r²SCAN gives Ba2NiO4 (I4/mmm) a bulk modulus of 97 GPa.